Calculations on KFe2S3 (Cmcm) with time-dependent r2SCAN yield a TDDFT principal electron energy-loss peak position of 19.5 eV.